formula & space group & theory & average interband ε₂ between 800 and 2500 nm \\
\hline
Zr6NiSn2H10 & P-62c & r²SCAN & 41 \\
MgNi2In2 & P-3m1 & r²SCAN & 16 \\
La4Ru2Zn3 & C2/m & r²SCAN & 32 \\
Rh6Ir2Zn & C2/m & r²SCAN & 120 \\
Ca3AuAl3Sn2 & P-62m & r²SCAN & 26 \\
SrPd2P2 & I4/mmm & r²SCAN & 11 \\
CaSc3Ni8 & R3m & r²SCAN & 52 \\
La2ScIr4Ge3 & P-4m2 & r²SCAN & 25 \\
CaZn2Ge2 & P4/nmm & r²SCAN & 13 \\
BaCaAuSi3 & Fmmm & r²SCAN & 15 \\
Ir3PtGe4 & Pm & r²SCAN & 11 \\
Pd2AgAu3In3 & P-62m & r²SCAN & 50 \\